r²SCAN+rVV10 run on SiC(110) [F-43m] on a Mg2V2O7(001) [P-1] substrate finished: interfacial work of separation = 2.47 J/m², closest atomic contact across the interface = 1.67 Å, interfacial dipole = 0.84 eV
r²SCAN+rVV10 run on In4Sn3O12(001) [P-1] on a CaMg2Bi2(0001) [P-3m1] substrate finished: interfacial work of separation = 2.15 J/m², closest atomic contact across the interface = 1.92 Å
r²SCAN+rVV10 run on AlAs(110) [F-43m] on a Si(110) [Fd-3m] substrate finished: interfacial work of separation = 2.56 J/m², minimum atom–atom separation across the interface = 2.37 Å, interfacial dipole = -0.52 eV
r²SCAN+rVV10 run on InGaN2(100) [Pmc2_1] [wurtzite (11-20)] on an InGaP2(001) [P-4m2] [zincblende (100)] substrate finished: interfacial work of separation = 1.80 J/m², closest atomic contact across the interface = 1.91 Å, interfacial dipole = -0.0903 eV